Calculations on Ba₃Rh₂ZrO₉ (P6₃/mmc) with DFT (r2SCAN) yield a unit-cell volume of 418.8 Å³ and a number of formula units Z of 2.
Calculations on GaAl₄N₂As₃ (R3m) with DFT (r2SCAN) yield a unit-cell volume (hexagonal axes) of 524.2 Å³ and a number of atoms in the cell of 30.
Calculations on SnGa₄Se₇ (Pc) with DFT (PBEsol) yield a unit-cell volume of 627.9 Å³ and a number of atoms in the cell of 24.
With MACE-MPA-0 (machine-learned potential), we obtain for Pb₃HfSn₂O₉ (Cmmm) a unit-cell volume of 423.8 Å³ and a number of atoms in the cell of 30.
Calculations on MgCd₃Zn₂Te₆ (Cm) with hybrid DFT (HSE06) yield a unit-cell volume of 789.1 Å³ and a number of atoms in the cell of 24.
With PET-OMat-S (machine-learned potential), we obtain for CaMgGa₃ (I4̄m2) a unit-cell volume (Z = 2) of 213.1 Å³.
With optB88-vdW, we obtain for Ta₄Nb₃ (I4/mmm) a unit-cell volume (14 atoms) of 253.6 Å³.
With DFT (r2SCAN), we obtain for Rh6ZnAs4 (P-6m2) a unit-cell volume (11 atoms) of 164.9 Å³.
Calculations on SiGe (P3m1) with Tersoff (force field) yield a unit-cell volume (16 atoms) of 340.4 Å³.
With DFT (PBEsol), we obtain for Zn4As3 (R-3m) a unit-cell volume (hexagonal axes) of 367.7 Å³, a number of atoms in the cell of 21 and a volume per atom of 17.51 Å³.
With DFT (r2SCAN), we obtain for ScIn2BN4 (R3m) a unit-cell volume (hexagonal axes) of 313.6 Å³ and a number of atoms in the cell of 24.
Calculations on Na4Au3 (I-43d) with r2SCAN+rVV10 yield a unit-cell volume (Z = 4) of 647.4 Å³.
Calculations on Pd3FeZn2 (P4/mmm) with DFT (LDA) yield a unit-cell volume (Z = 1) of 79.04 Å³ and a volume per atom of 13.17 Å³.
Calculations on CaMg₃La₂ (P4/mmm) with r2SCAN+SOC yield a unit-cell volume (6 atoms) of 189.5 Å³.
Calculations on HfNF (R3̄m) with r2SCAN+D4 yield a unit-cell volume (hexagonal axes) of 233.8 Å³ and a number of atoms in the cell of 18.
With DFT (LDA), we obtain for Zr4AlC2Sb (P-6m2) a unit-cell volume (Z = 1) of 135.9 Å³.
With r2SCAN+rVV10, we obtain for SrCaIn₂Br₆ (R3) a unit-cell volume (hexagonal axes) of 1075 Å³ and a number of atoms in the cell of 30.
Calculations on Mg2Ni2Cu (P4/mbm) with DFT (r2SCAN) yield a unit-cell volume (Z = 2) of 142.5 Å³ and a volume per atom of 14.25 Å³.
Calculations on LiAgLu₂Te₄ (R3m) with hybrid DFT (HSE06) yield a unit-cell volume (hexagonal axes) of 711.8 Å³ and a number of atoms in the cell of 24.
Calculations on Ga₄SbP₃ (P4̄3m) with DFT (LDA) yield a unit-cell volume (8 atoms) of 174.4 Å³ and a volume per atom of 21.80 Å³.
With DFT (PBEsol), we obtain for InAl₂N₃ (I4̄m2) a unit-cell volume (Z = 2) of 143.7 Å³.
Calculations on alpha-cadmium sulfate with vdW-DF-cx yield a unit-cell volume (Z = 2) of 146.5 Å³.
Calculations on HgZnS2 (P3m1) with PET-OMat-S (machine-learned potential) yield a unit-cell volume of 93.67 Å³ and a number of formula units Z of 1.
Calculations on NaScSi₂O₆ (C2/c) with DFT (r2SCAN) yield a unit-cell volume of 456.0 Å³ and a number of atoms in the cell of 40.
With DFT (PBEsol), we obtain for MnFePtNi (Pmmm) a unit-cell volume (Z = 1) of 49.02 Å³ and a volume per atom of 12.25 Å³.
With rVV10, we obtain for Kr (Fm-3m) a unit-cell volume (4 atoms) of 170.0 Å³.
Calculations on MgPt₂In (P4/mmm) with PET-MAD-S 1.6 (machine-learned potential) yield a unit-cell volume (Z = 1) of 66.62 Å³.
With DFT (PBEsol), we obtain for Pt2CuZn (Pmmm) a unit-cell volume (Z = 1) of 54.36 Å³.
Calculations on Sc₃Al₂InN₆ (Pmm2) with MACE-MPA-0 (machine-learned potential) yield a unit-cell volume of 129.4 Å³, a number of atoms in the cell of 12 and a volume per atom of 10.78 Å³.
With r2SCANh, we obtain for Bi6TeO12 (R-3) a unit-cell volume (hexagonal axes, Z = 3) of 892.1 Å³.
Calculations on ZrPbSi₂O₈ (Pmmm) with DFT (PBEsol) yield a unit-cell volume (Z = 1) of 129.9 Å³.
Calculations on K₄Li₂AsSb (Amm2) with hybrid DFT (HSE06) yield a unit-cell volume of 529.8 Å³, a number of formula units Z of 2 and a volume per atom of 33.11 Å³.